DFT results

When orthorhombic PtCeH (Cmcm, No. 63) is calculated with DFT-r2SCAN, the field gradient Vzz (H) is -0.09 ×10²¹ V/m², the quadrupole coupling size (H) is 0.0060 MHz and the highest NQR line (H) is 0.0048 MHz.
When Ni(i) diffusion in tetragonal strontium titanate (q = +2) is calculated with CCSD(T) embedded in RPA+ (remark: At the highest saddle the closed shell isn't the lowest electronic state; If the spin changes on the way, to 2 unpaired electrons, the barrier in r2SCAN could be as low as 1.77 eV; If the spin changes on the way, to 2 unpaired electrons, the barrier in HSE06 could be as low as 1.78 eV; this method missed its lab check), the migration barrier (in all three dimensions) is 2.95 eV.
When tetragonal SnSi5 (I-4m2, No. 119) is calculated with GFN1-xTB (tight binding), the shear modulus (Hill average) is 36.32 GPa, the Young's modulus (Hill average) is 94.82 GPa, the elastic constant C11 is 136.2 GPa, the elastic constant C12 is 41.67 GPa, the elastic constant C13 is 63.62 GPa and the elastic constant C33 is 120.5 GPa.
When Mo3Te2Se2S2 (P3m1) is calculated with r2SCAN+rVV10, the volume is 21.9 Å³ per atom.
We ran DFT-r2SCAN on InAlN2 (Pmc21) (at 600 K) and found that its frequency below which heat is carried (50%) is 77 cm-1 and its frequency below which heat is carried (90%) is 277 cm-1.
We ran TASK on tetragonal ordered Mg0.4Zn0.6Se (I4/mmm, No. 139) and found that its computed smallest direct gap is 1.625 eV.
We ran band alignment (HSE06, as a correction to r2SCAN+rVV10) on the trigonal Al5Si4C4N5(11-20) surface (P3m1, No. 156) and found that its limiting barrier from rutile TiO2 by HSE06 is -3.49 eV, its barrier for holes from rutile TiO2 by HSE06 is -3.49 eV and its barrier for electrons from rutile TiO2 by HSE06 at the most stable face is 1.46 eV.
We ran DFT-HSE06 on a complex of N replacing C and a vacant Si site in zinc-blende silicon carbide and found that its transition level above valence band (+1/0) is 0.10 eV, its transition level below conduction band (+1/0) is 2.13 eV, its transition level above valence band (0/-1) is 1.59 eV and its transition level below conduction band (0/-1) is 0.64 eV.